First-principles data

Ge1 Pt3 Sr1 in I4mm, #107
functional: DFT (r2SCAN)
CIE 1976 lightness: 80
CIE a*: -2
CIELAB b*: 6
C*_ab: 6